BaFeH2P3O11 (space group P1)
functional: r²SCAN+U
Curie temperature: 7.5 K
MFA critical temperature Tc: 20 K
paramagnetic Curie temperature θp: -20 K
width of the magnon spectrum: 2.1 meV

CsW2O6 (space group I41/amd)
functional: DFT-r2SCAN
Curie temperature: 228 K
MFA critical temperature Tc: 335 K
paramagnetic Curie temperature θp: 335 K
width of the magnon spectrum: 499 meV

hexagonal La6CuSb2 (space group P-62m)
functional: DFT-r2SCAN
Curie temperature: 339 K
MFA critical temperature Tc: 491 K
paramagnetic Curie temperature θp: 491 K
width of the magnon spectrum: 335 meV

CsVMoF6 (space group Imma)
functional: r²SCAN+U
Curie temperature: 1.9 K
MFA critical temperature Tc: 2.8 K
paramagnetic Curie temperature θp: 2.8 K
width of the magnon spectrum: 0.86 meV
spin-wave stiffness: 1.5 meV Å²
exchange stiffness constant Aex: 0.02 pJ/m

monoclinic Sr2SnVO6 (space group P21/c)
functional: r²SCAN+U
Curie temperature: 15 K
MFA critical temperature Tc: 19 K
paramagnetic Curie temperature θp: 19 K
width of the magnon spectrum: 18 meV
spin-wave stiffness: 51 meV Å²
exchange stiffness constant Aex: 0.16 pJ/m

monoclinic Mn5SnBr12 (space group C2/m)
functional: r²SCAN+U+rVV10
Curie temperature: 14 K
MFA critical temperature Tc: 21 K
paramagnetic Curie temperature θp: 14 K
width of the magnon spectrum: 3.4 meV

tetragonal TiV4Ru5 (space group P4/mmm)
functional: DFT-r2SCAN
Curie temperature: 373 K
MFA critical temperature Tc: 475 K
paramagnetic Curie temperature θp: 455 K
width of the magnon spectrum: 649 meV

tetragonal Mn2ZrSe4 (space group P4122)
functional: DFT-r2SCAN
Curie temperature: 129 K
MFA critical temperature Tc: 214 K
paramagnetic Curie temperature θp: -314 K
width of the magnon spectrum: 24 meV